Calculated properties

[r2SCAN] orthorhombic bismuth antimonate [Cmcm]: electrons per atom (filled shells, Bi 6s) = 1.8, band centre from the valence band top (filled shells, Bi 6s) = -8.27 eV, electrons per atom (filled shells, Bi 6p) = 1.3, band centre from the valence band top (filled shells, Bi 6p) = -3.64 eV, electrons per atom (filled shells, Sb 5s) = 0.6, band centre from the valence band top (filled shells, Sb 5s) = -8.54 eV
[r2SCAN with HSE06 band edges] calcite-type InBO3 [R-3c], interstitial In (remark: further charges may be stable): zero phonon line (hole capture at charge +2) = 3.08 eV, relaxation energy (hole capture at charge +2) = 1.29 eV, mean phonon energy (hole capture at charge +2) = 59 meV, lower bound on the Huang Rhys factor (hole capture at charge +2) = 21.8, classical barrier to nonradiative capture (hole capture at charge +2) = 0.62 eV, emission peak if radiative (hole capture at charge +2) = 1.79 eV